DFT results

Nb₆CoAl [Pm3̄]
functional: r²SCAN
magnetic moment at the Co site: 1.38 μ_B

Hf₂Ni₄AlSi₃ [P4̄m2]
functional: r²SCAN
ε_1 at 633 nm: 3.9
imaginary part of the dielectric constant at a wavelength of 633 nm: 13

Hf₂Zr₂Pd [C2/m]
functional: r²SCAN
ε_1 at 633 nm: -5.8
imaginary part of the dielectric constant at a wavelength of 633 nm: 19

SrB₂S₄ [R3̄]
functional: r²SCAN
V_zz(B): 2.51 ×10²¹ V/m²
B quadrupolar asymmetry parameter η_Q: 0.25
B quadrupolar coupling magnitude: 2.46 MHz
maximum boron nuclear quadrupole resonance (NQR) frequency: 1.24 MHz

ZrO2 [Pnma]
functional: r²SCAN
single-axis rms displacement u_rms (Zr, 0 K): 0.032 angstrom
single-axis rms displacement u_rms (O, 0 K): 0.052 angstrom

NaBaAgSnSe4 [I-4], (100) surface, 7.4 Å film
functional: r²SCAN
surface IP: 5.7 eV

BaGaGeH [P3m1]
functional: r²SCAN
K_0: 49 GPa

SnO [Pmn21]
functional: r2SCAN+rVV10
average Bader volume of Sn: 24.0 Å³
average Bader volume of O: 14.1 Å³

Hf₂AuAl₂ [P4/mbm]
functional: r²SCAN
plasma frequency ω_p: 2.71 eV
Fermi-surface rms average of v_F: 4.66 ×10⁵ m/s
resistivity–mean free path product (ρλ): 31.8 ×10⁻¹⁶ Ω m²
lowest free-carrier plasma energy: 1.91 eV
maximum plasma frequency: 3.85 eV
ρλ along the most favorable axis: 15.7 ×10⁻¹⁶ Ω m²

KNaSeO₃ [P3̄m1]
functional: HSE
theoretical band gap E_g: 5.7 eV

KMnVCl₆ [P312]
functional: r2SCAN+U+rVV10
T_C: 7.5 K
mean-field critical temperature: 22 K
Curie–Weiss temperature: 15 K
bandwidth of spin-wave excitations: 7.9 meV

RbNiSe₂ [I4̄m2]
functional: PET-OMat-S (machine-learned potential)
lowest zone-center optical phonon frequency (negative if imaginary): 79.25 cm⁻¹